DFT results

crystal	space group	case	functional	result
NaBi2NbSe6	C2/m	-	HSE06	calculated lowest direct band-gap energy E<sub>dir</sub> 0.651 eV
Cd3Be2STe4	Cm	+4.5% shear strain between [010] and [100]	HSE06	electron effective mass m* 0.17 m₀
CuPt<sub>6</sub>Zn<sub>10</sub>	P-31m	-	r2SCAN	Im ε<sub>inter</sub> at ħω = 3 eV 8.2; Im ε<sub>inter</sub> at ħω = 5 eV 6.5
ordered ZnSn<sub>0.5</sub>Si<sub>0.5</sub>N<sub>2</sub>	Pmn2<sub>1</sub>	Si vacancy, host decomposition products as atomic reservoirs	r²SCAN with HSE06 band edges	midgap formation energy 4.67 eV
Gd3MnI3	P21/m	-	HSE06	calculated bandgap energy 0.00 eV
AgC<sub>3</sub>Ti<sub>4</sub>	P6<sub>3</sub>/mmc	-	r2SCAN	volume 12.2 Å^3/atom
LiSb2Te4	R-3m	-	r²SCAN+D4	energy barrier for interlayer sliding 1.42 meV/Å²; interlayer slip barrier (harder-to-shear interface if there are two) 1.42 meV/Å²
Ti5NbRh4	P4/mmm	-	r2SCAN	formation energy from the elements -0.65 eV per atom